DFT results

Within r²SCAN+rVV10 with independent particles and HSE06's gap, at 589 nm, orthorhombic CsAsH2 (#38) (gap: HSE06, wavelength: 589, thickness: 500) is found to have a refractive index at 589 nm (for photon energies below the direct gap) of 2.08 and a birefringence at 589 nm (if below the direct band gap) of 0.041.
Within r²SCAN+rVV10 with independent particles and HSE06's gap, at 589 nm, hexagonal VTaH2Se4 (#187) (gap: HSE06, wavelength: 589, thickness: 500) is found to have a refractive index at 589 nm (for photon energies below the direct gap) of 3.91 and a birefringence at 589 nm (if below the direct band gap) of 0.727.
rhombohedral NaTaB2O6 (#148) (gap: G0W0, wavelength: 589, thickness: 500) was studied in r²SCAN with independent particles and G0W0's gap, at 589 nm, where its refractive index at 589 nm (for photon energies below the direct gap) equals 1.77 and its birefringence at 589 nm (if below the direct band gap) equals 0.108.